Calculated properties

Task: estimate the PBEsol result for Ba2FeMoO6 (space group P4/mmm).
Answer: cell volume 129.1 Å³ and number of formula units Z 1

Task: estimate the PET-OMat-S (machine-learned potential) result for CrPtPdNi (space group Cmmm).
Answer: unit cell volume 214.9 Å³, number of atoms in the cell 16 and volume per atom 13.43 Å³

Task: estimate the PBEsol result for W₆PtAl (space group #123).
Answer: unit cell volume 123.0 Å³, number of atoms in the cell 8 and volume per atom 15.37 Å³

Task: estimate the LDA result for Sc₄GaN₅ (space group #166).
Answer: cell volume (hexagonal axes) 316.5 Å³ and number of formula units Z 3

Task: estimate the PBE result for beta-NiZn (space group #221).
Answer: unit cell volume 24.06 Å³ and number of atoms in the cell 2

Q: What does PBEsol give for WMoN (space group #129)?
A: The conventional cell volume (Z = 2) is 70.53 Å³.

Q: What does r2SCAN give for delta-NiIn (space group Pm-3m)?
A: The conventional cell volume is 30.20 Å³ and the number of formula units Z is 1.

Task: estimate the r2SCAN result for Cs₁₆SeF₁₅ (space group #225).
Answer: unit cell volume (Z = 4) 3264 Å³

Q: What does LAK give for 2H-AuAlO₂?
A: The cell volume (Z = 2) is 92.20 Å³.

Q: What does PBE give for cubic Laves phase SrAl₂?
A: The unit cell volume (24 atoms) is 569.6 Å³.

Task: estimate the PET-OMat-S (machine-learned potential) result for GaAlO₃ (space group #161).
Answer: unit cell volume (hexagonal axes, Z = 6) 281.5 Å³

Q: What does HSEsol give for CuIn₁₅Te₈S₁₆ (space group #8)?
A: The cell volume V is 2484 Å³ and the number of atoms in the cell is 80.

Q: What does r2SCAN give for La₅Sc₄Ga₄ (space group #87)?
A: The volume of the conventional unit cell is 723.1 Å³ and the number of atoms in the cell is 26.

Task: estimate the r2SCAN result for NaZrSb (space group P4/nmm).
Answer: unit cell volume (6 atoms) 165.8 Å³ and volume per atom 27.63 Å³

Q: What does r2SCAN+rVV10 give for AsTe₂ (space group #4)?
A: The unit cell volume (24 atoms) is 744.5 Å³.

Q: What does HISS give for tungsten digermanide (space group #180)?
A: The unit cell volume is 132.3 Å³ and the number of formula units Z is 3.

Task: estimate the PBEsol result for wurtzite silicon carbide.
Answer: unit cell volume 41.43 Å³, number of formula units Z 2 and volume per atom 10.36 Å³

Q: What does r2SCAN give for LiOsWO₆ (space group #149)?
A: The unit cell volume (Z = 1) is 91.98 Å³ and the volume per atom is 10.22 Å³.

Q: What does r2SCAN give for vanadium monoxide (space group #129)?
A: The unit cell volume (Z = 2) is 35.11 Å³ and the volume per atom is 8.779 Å³.

Q: What does HSE06 give for Mg₆SnO₈ (space group #225)?
A: The conventional cell volume is 620.2 Å³, the number of formula units Z is 4 and the volume per atom is 10.34 Å³.

Q: What does r2SCAN give for AgBiCd₂S₄ (space group #65)?
A: The cell volume V (Z = 2) is 339.7 Å³.

Q: What does r2SCAN give for YPt₄Zn₈ (space group #139)?
A: The unit cell volume is 410.3 Å³ and the number of atoms in the cell is 26.

Q: What does Stillinger-Weber (force field) give for Hg₂STe (space group #156)?
A: The unit cell volume is 116.0 Å³ and the number of atoms in the cell is 4.

Q: What does r2SCAN give for Co₄Hf₂Si₃Ge (space group #38)?
A: The volume of the unit cell is 266.7 Å³, the number of formula units Z is 2 and the volume per atom is 13.34 Å³.

Q: What does revPBE+D3 give for Heusler Ni₂ZrSn?
A: The conventional cell volume (16 atoms) is 239.7 Å³ and the volume per atom is 14.98 Å³.

Task: estimate the SevenNet-l3i5 (machine-learned potential) result for Pb₃Sn₂O₇ (space group #139).
Answer: volume of the unit cell 359.9 Å³ and number of formula units Z 2

Task: estimate the LDA result for Ga₄B₂N₃P₃ (space group #156).
Answer: unit cell volume (12 atoms) 152.7 Å³

Q: What does r2SCAN give for MgV₃O₈ (space group #1)?
A: The unit cell volume is 137.5 Å³ and the number of atoms in the cell is 12.

Q: What does EAM (force field) give for NiAu (space group P4/mmm) (remark: doubtful: it relaxed to a cell whose proportions differ from the given one's by over 8%)?
A: The cell volume is 28.05 Å³ and the number of formula units Z is 1.

Q: What does SevenNet-0+D3(BJ) (machine-learned potential) give for RbKS (space group #129)?
A: The unit-cell volume is 197.9 Å³, the number of formula units Z is 2 and the volume per atom is 32.98 Å³.

Q: What does PET-MAD-S 1.6 (machine-learned potential) give for Pb₃C₂Ge (space group #8)?
A: The unit cell volume (12 atoms) is 271.6 Å³.

Q: What does EAM (force field) give for Mo2Ag2CoAl3 (space group P4mm)?
A: The unit cell volume is 130.1 Å³ and the number of formula units Z is 1.